DFT results

r²SCAN run on Be2OF2 (No. 119) finished: net magnetic moment = 0.00 μB/formula unit
PBE+U run on KLi7Mn2O6 (No. 12) finished: magnetic moment = 0.00 μB/formula unit
r²SCAN run on LuTi7N8 (No. 225) finished: total magnetic moment = 0.00 μB per formula unit
r2SCAN+U run on PbCu2MoO6 (Pbca) finished: net magnetic moment = 0.00 μB/formula unit
r²SCAN run on Ba2CoF6 (No. 64) finished: total spin moment = 0.00 μB/formula unit
GGA-PBEsol run on Co5Al4 (I4/mmm) finished: net magnetic moment = 2.65 μB per formula unit
PBEsol+U run on CoPdF4 (No. 65) (remark: doubtful: the run may have ended in a false, metastable or unconverged electronic or spin state; another spin order may be lower) finished: total magnetic moment = 3.16 μB per formula unit
HISS run on chalcopyrite AgFeSe2 (No. 122) finished: net magnetic moment = 0.00 μB/formula unit
r²SCAN run on LaMnN2 (No. 5) finished: total magnetic moment = 0.67 μB per formula unit
r2SCAN+U run on MnFeNbO6 (No. 146) finished: magnetic moment = 2.00 μB/formula unit
r²SCAN run on ScH2Cl (No. 164) finished: net magnetic moment = 0.00 μB/formula unit
r2SCAN+rVV10 run on CeUPo4 (No. 44) finished: total spin moment per formula unit = 0.00 μB